At the DFT-r2SCAN level, Al$_{2}$Se$_{6}$Zn$_{3}$ in R3 shows a mean atomic volume of 23.9 Å³/atom.
According to Boltzmann equation in r2SCAN+rVV10, Ga$_{2}$Te$_{3}$ in Cc has a Wigner coherence term as a fraction of the total lattice thermal conductivity at 300 K (r2SCAN, Boltzmann transport) of 1.86 %, a lattice thermal conductivity anisotropy κ$_{max}$/κ$_{min}$ at 300 K (dispersion-corrected r2SCAN) of 1.44, a lattice thermal conductivity along the least conductive direction at 300 K (dispersion-corrected r2SCAN) of 2.60 W m-1 K-1, a mean fractional phonon linewidth ⟨Γ/ω⟩ at T = 300 K from vdW-corrected r²SCAN of 1.1 % and a mean κ$_{lat}$ at T = 300 K obtained by solving the phonon Boltzmann equation with r2SCAN force constants of 3.24 W m-1 K-1. In experiments on Ga2Te3 (sphalerite, F-43m), the thermal conductivity is 1.4 W/(m K) (approximate).
At the DFT-HSE06 level, CaCrO$_{7}$P$_{2}$ in P$\bar{1}$ shows a largest unsigned sphere-projected magnetic moment among chromium sites of 3.17 μB.
At the DFT-r2SCAN level, CaGa$_{3}$Zn$_{4}$ in P4/mmm shows a reflection dip wavelength λ$_{dip}$ of 580 nm and a reflectivity at the bottom of the spectral dip of 42 %.